With HSE06, we obtain for huntite-type lanthanum scandium borate a cell volume (hexagonal axes, Z = 3) of 667.2 Å³ and a volume per atom of 11.12 Å³.
With PET-OMAD-S+D3(BJ) (machine-learned potential), we obtain for beta-gallium(II) selenide (P6$_{3}$/mmc) a unit-cell volume (Z = 4) of 183.5 Å³ and a volume per atom of 22.93 Å³.
Calculations on CrHfN$_{2}$ (P4/mmm) with MACE-MPA-0 (machine-learned potential) yield a unit cell volume (Z = 1) of 41.48 Å³ and a volume per atom of 10.37 Å³.
Calculations on Na$_{2}$LiBa$_{3}$SbBi$_{2}$ (Amm2) with WC yield a conventional cell volume (Z = 2) of 621.8 Å³ and a volume per atom of 34.55 Å³.
Calculations on Sn$_{7}$HfB$_{4}$N$_{4}$ (Cm) with r2SCAN yield a conventional cell volume (32 atoms) of 551.4 Å³.
With PBEsol, we obtain for In2AlN3 (P3m1) a volume of the conventional unit cell of 82.60 Å³ and a number of atoms in the cell of 6.
Calculations on SnF2 (P42/mnm) with SevenNet-l3i5 (machine-learned potential) yield a cell volume of 117.0 Å³, a number of atoms in the cell of 6 and a volume per atom of 19.50 Å³.
With rigid-ion Morse (force field), we obtain for CaSrO$_{2}$ (P-6m2) a unit cell volume (4 atoms) of 61.37 Å³ and a volume per atom of 15.34 Å³.